DFT results

Na2BrCl in P4/mmm, #123 | MACE-MPA-0 (machine-learned potential) | cell volume V 102.5 Å³ | number of formula units Z 1 | volume per atom 25.62 Å³
RhIrGa2 in P4/mmm | DFT (r2SCAN) | cell volume 54.80 Å³ | number of atoms in the cell 4
SrO in P4/nmm, #129 | DFT-LDA | volume of the conventional unit cell 61.57 Å³ | number of formula units Z 2
Cs2AgVSe4 in Fddd, #70 | r2SCAN+rVV10 | volume of the conventional unit cell (Z = 8) 2093 Å³
SrCu2Se2 in P-3m1, #164 | DFT (r2SCAN) | volume of the conventional unit cell (Z = 1) 105.2 Å³
ordered Zr0.25Ti0.75S2 in C222, #21 | DFT (PBE) | volume of the conventional unit cell 510.1 Å³ | number of atoms in the cell 24
La4ZnTe3 in Cmmm, #65 | rev-vdW-DF2 | cell volume (16 atoms) 523.4 Å³
Ti2CrAg in P4/mmm | DFT (r2SCAN) | cell volume V (Z = 1) 64.36 Å³